Cu8H (P-3m1, #164) by r2SCAN+rVV10 => cell volume V 92.97 Å³, number of formula units Z 1